Within PBEsol+DMFT, the (010) face of C2OTi3 (No. 12) (film thickness 4.5 Å) is found to have a Sommerfeld constant of 4.176 mJ/(mol K²). Within PBEsol+DMFT, In3Ag2Co2Sb3 (P3m1) is found to have a Sommerfeld constant of 15.30 mJ/(mol K²). Within PBEsol+DMFT, the Ir-Rh-Sn compound Ir3Rh3Sn2 (No. 166) (periodic 1/1 multilayer) is found to have a Sommerfeld constant of 23.920 mJ/(mol K²). The (10-10) face of Ti-Mo-Al compound Ti3MoAl2 (No. 164) (film thickness 3.9 Å) was studied in PBEsol+DMFT, where its Sommerfeld constant equals 27.882 mJ/(mol K²). Within PBEsol+DMFT, the W-Mo-Al compound WMoAl2 (No. 6) (lattice parameters set to WMoNi2 values) is found to have a Sommerfeld constant of 4.416 mJ/(mol K²). Within PBEsol+DMFT, the hafnium molybdenum vanadium nitride HfMo2VN4 (No. 8) is found to have a Sommerfeld constant of 5.816 mJ/(mol K²). Within PBEsol+DMFT, the magnesium vanadium nitride MgVN2 (No. 194) (lattice parameters set to MgMoN2 values) is found to have a Sommerfeld constant of 14.936 mJ/(mol K²). Within PBEsol+DMFT, the Pt-Pd compound PtPd3 (No. 187) is found to have a Sommerfeld constant of 25.220 mJ/(mol K²).